| Formula | Symmetry | Functional | Result |
|---|---|---|---|
| SrRhBi | P2_1/m | PET-OMat-S (machine-learned potential) | cell volume V 184.9 Å³; number of atoms in the cell 6 |
| MgZn2SeTe2 | Imm2 | PET-OMat-S (machine-learned potential) | cell volume V (Z = 2) 346.4 Å³ |
| GaInAsSb | Pmm2 | PBE | cell volume V 118.9 Å³; number of formula units Z 1 |
| Zr2W3Si | P6_3/mmc | r²SCAN | cell volume V 211.9 Å³; number of atoms in the cell 12; volume per atom 17.66 Å³ |
| Rb3ScF6 | Fm-3m | HSE06 | cell volume V 811.2 Å³; number of atoms in the cell 40; volume per atom 20.28 Å³ |
| La2Ir4GeSb3 | P-4m2 | r²SCAN | cell volume V (10 atoms) 210.1 Å³ |
| anti-ThCr2Si2-type La2BiO2 | - | PET-OMAD-S (machine-learned potential) | cell volume V (10 atoms) 233.7 Å³; volume per atom 23.37 Å³ |
| B4 MgO | - | PET-OMAD-S (machine-learned potential) | cell volume V (4 atoms) 47.59 Å³ |
| Mg2Ga | P-62c | r²SCAN | cell volume V (18 atoms) 353.9 Å³ |
| Ni2GeNb | Pmmn | MACE-MPA-0 (machine-learned potential) | cell volume V 108.6 Å³; number of atoms in the cell 8 |
| Ba24Mn7GaO40 | I-4m2 | r2SCAN+U | cell volume V 2494 Å³; number of atoms in the cell 144; volume per atom 17.32 Å³ |
| Zn3BiClI2 | Pm | PBEsol | cell volume V (Z = 1) 224.6 Å³ |
| PtNi2Si3 | P4/mmm | r2SCAN+rVV10 | cell volume V 71.85 Å³; number of formula units Z 1 |
| Ni5Sn | Cmmm | MS-PBEl | cell volume V (12 atoms) 141.3 Å³; volume per atom 11.78 Å³ |
| Na2CN2 | C2/m | HSE06 | cell volume V (Z = 2) 131.3 Å³; volume per atom 13.13 Å³ |
| CaGaH5 | P2_1 | r²SCAN | cell volume V (Z = 2) 184.9 Å³; volume per atom 13.21 Å³ |